Computed values

Within r²SCAN+rVV10, orthorhombic CdZnMnTe3 in Imm2, no. 44 is found to have a unit cell volume of 373.1 Å³ and a number of atoms in the cell of 12.